Simulation summary

Compound  Symmetry  Functional  Result
Hg3ZnS4  I-42m  the study of doping limits (r2SCAN, against HSE06's band edges)  E$_{F}$ − E$_{V}$ at the p-type doping limit 0.20 eV; upper limit of the Fermi level under n-type doping, measured down from the CBM -0.67 eV
luzonite-type In$_{3}$GaAs$_{4}$  P-43m  the study of doping limits (r2SCAN+rVV10, against HSE06's band edges)  E$_{F}$ − E$_{V}$ at the p-type doping limit -0.59 eV; upper limit of the Fermi level under n-type doping, measured down from the CBM -0.96 eV
terbium disulfide (TbS$_{2}$)  P2$_{1}$/c  the study of doping limits (r2SCAN, against HSE06's band edges)  E$_{F}$ − E$_{V}$ at the p-type doping limit -0.23 eV